Task: estimate the r2SCAN result for a crystalline Ru₃Ta electrode on a-ZrO₂, with 2 O/nm² at the interface (remark: a learned potential made the glass; this method failed its lab check).
Answer: effective work function 4.271 eV

Task: estimate the r2SCAN result for a Sc₃Ir electrode on a-ZrO₂ (remark: a learned potential made the glass; this method failed a lab check: effective work function on HfO₂).
Answer: effective work function 3.56 eV

Task: estimate the r2SCAN result for a crystalline Ti₃ZrN₄ electrode on a-HfSiO₄, with 4.5 O/nm² at the interface (remark: a learned potential made the glass; this method failed its lab check).
Answer: effective work function 5.033 eV

Task: estimate the r2SCAN result for a crystalline Ti₃WN₄ electrode on a-HfO₂, with 7 O/nm² at the interface (remark: a learned potential made the glass; this method failed its lab check).
Answer: effective work function 5.665 eV